First-principles data

- K2Ca2IrO6 (C2/m): DFT-r2SCAN calculated least direct gap 1.22 eV, calculated band gap with spin-orbit coupling 0.99 eV
- ordered In0.5Ga1.5S3 (P21, monoclinic): r²SCAN+rVV10 calculated least direct gap 2.13 eV
- Ag2ZnSiS4 (Pc): DFT-HSE06 calculated least direct gap 3.10 eV [observed: band gap = 3.28 eV (monoclinic, direct)]
- strontium cobalt americium oxide (Sr3Co2AmO8) (P1, triclinic): DFT-HSE06 (remark: In HSE06's run a moment on Co fell from 1.51 to 0.12 μB. In many like cases that we examined, a state that kept its moment lay lower in HSE06, so this gap may be a higher state's, and far off) calculated least direct gap 1.90 eV
- potassium titanium tin chloride (KTiSn2Cl8) (P2/m, monoclinic): DFT-HSE06 calculated least direct gap 2.57 eV, calculated band gap with spin-orbit coupling 2.53 eV
- C9H11N3O2S (P-1, triclinic): DFT-HSE06 calculated least direct gap 2.93 eV, calculated band gap with spin-orbit coupling 2.80 eV
- gadolinium borate (GdBO3) (R-3c, rhombohedral): DFT-HSE06 calculated least direct gap 6.85 eV
- ordered LiCd0.5Zn0.5P (R3m, rhombohedral): DFT-HSE06 calculated least direct gap 1.81 eV, calculated band gap with spin-orbit coupling 1.80 eV
- RbTlGeS3 (C2/m, monoclinic): DFT-HSE06 calculated least direct gap 2.96 eV, calculated band gap with spin-orbit coupling 2.51 eV, calculated least direct gap with spin-orbit coupling 2.92 eV
- sodium mercury cadmium telluride (Na2HgCd3Te5) (P-1, triclinic): DFT-r2SCAN calculated least direct gap 1.83 eV, calculated band gap with spin-orbit coupling 1.62 eV
- rubidium yttrium plutonium oxide (Rb2YPuO6) (Fm-3m, cubic): DFT-HSE06 calculated least direct gap 3.11 eV
- Ba(NH3)(BH4)2 (Pnma, orthorhombic): DFT-r2SCAN calculated least direct gap 6.38 eV
- magnesium tantalum nitride (Mg2TaN3) (C2/c, monoclinic): HSEsol calculated least direct gap 2.09 eV, density 7.44 g/cm³, energy above competing phases 14 meV/atom
- β-calcium metaphosphate: DFT-r2SCAN calculated least direct gap 6.39 eV
- C10H12ClNO (P-1): r²SCAN+rVV10 calculated least direct gap 3.83 eV
- layered perovskite neodymium dititanate: r²SCAN+U (remark: 4f levels left out) calculated least direct gap 3.49 eV
- Nd2Te4O11 (C2/c, monoclinic): DFT-HSE06 (remark: 4f levels left out) calculated least direct gap 4.82 eV, calculated band gap with spin-orbit coupling 4.62 eV, calculated least direct gap with spin-orbit coupling 4.79 eV
- SrMgCl4 (I41/a): DFT-HSE06 calculated least direct gap 6.70 eV, calculated band gap with spin-orbit coupling 6.69 eV
- orthorhombic calcium zirconium oxide: DFT-HSE06 calculated least direct gap 5.68 eV, calculated band gap with spin-orbit coupling 5.66 eV, density 4.64 g/cm³, energy above competing phases -20 meV/atom [observed: density = 4.621 g/cm³ (perovskite type, X-ray cell volume)]
- tantalum niobium oxide (Ta2NbO8) (P2, monoclinic): DFT-HSE06 calculated least direct gap 4.29 eV
- β-strontium cyanamide: DFT-HSE06 calculated least direct gap 5.34 eV, density 3.07 g/cm³, energy above competing phases -407 meV/atom
- C22H14O3 (P-1, triclinic): DFT-HSE06 calculated least direct gap 3.77 eV, calculated band gap with spin-orbit coupling 3.74 eV
- C13H13ClN2O (P-1, triclinic): DFT-HSE06 calculated least direct gap 2.77 eV, calculated band gap with spin-orbit coupling 2.64 eV
- barium cadmium antimonide (BaCd2Sb2) (I41/amd, tetragonal): DFT-r2SCAN calculated least direct gap 0.71 eV